Computed values

monoclinic K₂CdSiS₄ (space group C2) by r2SCAN+rVV10 => volume of the unit cell (16 atoms) 409.4 Å³
ε-Co (space group P4₁32) by EAM (force field) => unit cell volume (20 atoms) 230.1 Å³
cubic CaCuH₃ (space group Pm3̄m) by DFT (PBE) => unit-cell volume 47.39 Å³, number of formula units Z 1, volume per atom 9.477 Å³
orthorhombic Ca₂Ir₅B₄ (space group Fmmm) by DFT (PBE) => cell volume (44 atoms) 617.8 Å³
hexagonal Zr₃Tc₂Ga₃B (space group P6₃/mcm) by r2SCAN meta-GGA => unit cell volume 285.3 Å³, number of atoms in the cell 18
cubic AlSb (space group F4̄3m) by DFT-LDA => cell volume V 227.8 Å³, number of formula units Z 4
zinc-blende GaSb (space group F-43m) by r2SCAN+rVV10 => cell volume V 227.4 Å³, number of atoms in the cell 8, volume per atom 28.43 Å³
orthorhombic Ag₃TeSe₄ (space group Cmmm) by r2SCAN+rVV10 => unit cell volume 349.1 Å³, number of formula units Z 2
monoclinic Al₇BN₈ (space group Cm) by r2SCAN+rVV10 => unit cell volume 313.0 Å³, number of formula units Z 2, volume per atom 9.780 Å³
CuAu-type InGaP₂ by DFT (PBEsol) => volume of the unit cell 90.53 Å³, number of formula units Z 1
orthorhombic BaAg₂HfSe₄ (space group I222) by HSE06 hybrid DFT => volume of the unit cell 459.1 Å³, number of formula units Z 2, volume per atom 28.69 Å³
CsKTeO3 (space group P-3m1) by r2SCAN meta-GGA => unit cell volume (12 atoms) 271.3 Å³
monoclinic ZnTa₂O₆ (space group C2) by DFT (PBEsol) => unit cell volume (Z = 2) 222.8 Å³, volume per atom 12.38 Å³
rhombohedral Ag₃SBr (space group R3) by DFT-LDA => unit cell volume (hexagonal axes) 307.9 Å³, number of atoms in the cell 15
monoclinic Ba₂Mn(OH)₆ (space group P2₁/c) by r2SCAN+U => unit cell volume (30 atoms) 329.4 Å³, volume per atom 10.98 Å³
hexagonal Nb₂Co₁₂P₇ (space group P6̄) by r2SCAN meta-GGA => unit cell volume (21 atoms) 234.8 Å³